Q: What does r2SCAN give for cubic AgTi₄S₈ (F4̄3m)?
A: The L* value is 64, the CIELAB a* is 0.00, the b* coordinate in CIELAB colour space is 4 and the chroma C* is 4.

Task: estimate the r2SCAN result for tetragonal K₄PaPu₃O₁₂ (I4/mmm).
Answer: effective DOS N_v (T = 300 K) 2.5e+21 cm⁻³, energy offset ΔE to the next same-spin valence band 0.00 eV and splitting between the highest spin-up and highest spin-down valence states 0.03 eV

Task: estimate the r²SCAN+rVV10 shifted to the HSE06 gap result for rhombohedral KRhTe₂ (R3̄m).
Answer: refractive index n (λ → ∞) 3.52, electronic part of the relative permittivity (ε_el) 12.4, refractive index at a wavelength of 589 nm 4.06, long-wavelength Δn 0.825, refractive-index anisotropy at 589 nm 1.765 and threshold energy for direct absorption of 1 per micrometer 1.36 eV

Task: estimate the r2SCAN result for RuOs2O6 (Pnnm).
Answer: ρ 10.04 g cm⁻³, formation energy with respect to competing phases -1 meV/atom, energy of cohesion 5.51 eV per atom and electronic density of states at the Fermi level N(E_F) 0.33 per eV per atom

Q: What does r²SCAN + spin-orbit coupling give for orthorhombic Cs₃KOBr₂ (Immm)?
A: The valence-band spin splitting Δ_v is 0.00 meV, the valence-band spin-splitting coefficient α is 0.00 eV Å, the spin-splitting energy ΔE (CB) is 0.00 meV and the k-linear conduction-band spin-splitting coefficient is 0.00 eV Å.

Task: estimate the r2SCAN result for tetragonal La₂NiPd₃Ge₄ (P4̄m2).
Answer: elastic stiffness C11 178 GPa, elastic stiffness C12 65.3 GPa, elastic stiffness C13 105 GPa, elastic stiffness C33 150 GPa, elastic stiffness C44 41.9 GPa and elastic stiffness C66 26.3 GPa

Q: What does r2SCAN give for cubic YPd₄Au₃O₁₂ (Im3̄)?
A: The N(E_F) including spin-orbit coupling is 0.44 per eV per atom.

Task: estimate the r²SCAN+rVV10 result for monoclinic Na₂Cr₂VTe₆ (C2/m).
Answer: (ρλ)_max (worst transport axis) 642 ×10⁻¹⁶ Ω m² and transport spin polarization P_t 1 %